NaY(SO4)2 (P21/m) was studied in r2SCAN, where its constant-volume heat capacity at 50 K equals 41 J/(mol K), its constant-volume heat capacity at 100 K equals 97 J/(mol K), its constant-volume heat capacity at 200 K equals 158 J/(mol K), its constant-volume heat capacity at 298 K equals 197 J/(mol K), its constant-volume heat capacity at 600 K equals 257 J/(mol K) and its constant-volume heat capacity at 1000 K equals 282 J/(mol K). Y2Ir2Zn15 (R-3m) was studied in r2SCAN, where its energy above the convex hull equals 41 meV/atom, its cohesive energy equals 2.66 eV per atom, its Fermi-level density of states equals 0.28 per eV per atom, its γ_bare equals 12.7 mJ/(mol K²), its crystal density equals 8.75 g/cm3 and its formation energy with SOC equals -0.314 eV per atom. Within r²SCAN+U, K2SrNi(NO2)6 (Fm-3) is found to have a vibrational contribution to the entropy at 50 K of 53 J/(mol K), a vibrational contribution to the entropy at 100 K of 174 J/(mol K), a vibrational contribution to the entropy at 200 K of 374 J/(mol K), a vibrational contribution to the entropy at 298 K of 517 J/(mol K), a vibrational contribution to the entropy at 600 K of 818 J/(mol K) and a vibrational contribution to the entropy at 1000 K of 1069 J/(mol K). Ti2In5 (P4/mbm) was studied in r2SCAN, where its energy above the convex hull equals 0.0 meV/atom, its cohesive energy equals 3.30 eV per atom, its Fermi-level density of states equals 0.37 per eV per atom, its γ_bare equals 6.09 mJ/(mol K²) and its crystal density equals 7.37 g/cm3. Within r2SCAN, Fe2PdPt8 (C2/m) is found to have an energy above the convex hull of 31 meV/atom, a cohesive energy of 5.56 eV per atom, a Fermi-level density of states of 0.75 per eV per atom, a γ_bare of 19.4 mJ/(mol K²), a crystal density of 18.1 g/cm3 and a formation energy with SOC of -0.194 eV per atom. Within r2SCAN, Sr3Pd2Au9 (Immm) is found to have an energy above the convex hull of 32 meV/atom, a cohesive energy of 3.75 eV per atom, a Fermi-level density of states of 0.32 per eV per atom, a γ_bare of 10.6 mJ/(mol K²), a crystal density of 12.29 g/cm3 and a formation energy with SOC of -0.573 eV per atom. Within r2SCAN, Y2AuZn16 (R3m) is found to have an energy above the convex hull of 0.0 meV/atom, a cohesive energy of 2.16 eV per atom, a Fermi-level density of states of 0.26 per eV per atom, a γ_bare of 11.6 mJ/(mol K²), a crystal density of 7.95 g/cm3 and a formation energy with SOC of -0.309 eV per atom. FePt3Al (C2/c) was studied in r2SCAN, where its energy above the convex hull equals 52 meV/atom, its cohesive energy equals 5.69 eV per atom, its Fermi-level density of states equals 0.42 per eV per atom, its γ_bare equals 4.90 mJ/(mol K²), its crystal density equals 15.32 g/cm3 and its formation energy with SOC equals -0.600 eV per atom.